Calculated properties

Calculations on rock-salt europium sulfide with B3LYP yield a formation energy from the elements of -2.4 eV/atom. Experiment gives it a formation enthalpy of -443.5 kJ/mol (rock-salt, 298 K). Calculations on RuNb2N (space group P-6m2) with r²SCAN+rVV10 yield a formation energy from the elements of -0.5 eV/atom. With r²SCAN+rVV10, we obtain for Re2NiZn2TeO14 (space group P-3) a formation energy from the elements of -1.5 eV/atom. Calculations on CdAg2GeS3Se (space group Cm) with DFT (PBEsol) yield a formation energy from the elements of -0.3 eV/atom. Calculations on a random alloy of Ru0.25Ni0.75Si (space group P213) with r2SCAN meta-GGA yield a formation energy from the elements of -0.5 eV/atom. With r2SCAN meta-GGA, we obtain for Al3CuNi4 (space group P4/mmm) a formation energy from the elements of -0.5 eV/atom. Calculations on a random mixed crystal of V1.5Ti0.5GeC (space group P6_3/mmc) with r2SCAN meta-GGA yield a formation energy from the elements of -0.6 eV/atom. With r2SCAN meta-GGA, we obtain for KOCN (potassium cyanate) (space group Ima2) a formation energy from the elements of -1.1 eV/atom. Calculations on Co2Ba3O8 (space group R-3m) with r²SCAN+U yield a formation energy from the elements of -1.9 eV/atom. Calculations on Pt4TiY2Ge3 (space group P-4m2) with r2SCAN meta-GGA yield a formation energy from the elements of -1.0 eV/atom. With r²SCANh, we obtain for TiPoO4 (space group Pnc2) a formation energy from the elements of -2.2 eV/atom. With r2SCAN meta-GGA, we obtain for InSbSe (space group C2/m) a formation energy from the elements of -0.3 eV/atom. With r²SCAN+rVV10, we obtain for NaPu5Br12 (space group C2/m) a formation energy from the elements of -1.8 eV/atom. Calculations on ReNbZr2S8 (space group Imm2) with r²SCAN+D3(BJ) yield a formation energy from the elements of -1.3 eV/atom. With r²SCAN+SOC, we obtain for Cu5Ge (space group C2/m) (remark: doubtful: it includes the strain energy of another functional's geometry) a formation energy from the elements of 0.0 eV/atom. With HSE06 hybrid DFT, we obtain for PdV5 (space group P4/mmm) a formation energy from the elements of -0.1 eV/atom. Calculations on Zn10Cu2La (space group Fmmm) with r2SCAN meta-GGA yield a formation energy from the elements of -0.2 eV/atom. With PET-OMATPES (a learned potential that was trained on r²SCAN), at its own relaxed structure and not DFT's, we obtain for HgCl (mercurous chloride) (space group I4/mmm) a formation energy from the elements of -0.7 eV/atom. Measurements on HgCl (I4/mmm) find a formation enthalpy of -0.68721 eV/atom (298 K). With r2SCAN meta-GGA, we obtain for PtFe3 (space group Immm) a formation energy from the elements of -0.2 eV/atom. With DFT (PBEsol), we obtain for SnLi2Na2O4 (space group C2/m) a formation energy from the elements of -1.8 eV/atom. Calculations on RuP (space group P21/c) with r2SCAN meta-GGA yield a formation energy from the elements of -0.6 eV/atom. Calculations on BiTl2RbBr6 (space group R3) with r²SCAN+rVV10 yield a formation energy from the elements of -1.1 eV/atom. Calculations on MnCr6V2 (space group C2/m) with r2SCAN meta-GGA yield a formation energy from the elements of 0.0 eV/atom. With BLYP, we obtain for YZrZnCd (space group I4/mmm) a formation energy from the elements of -0.2 eV/atom.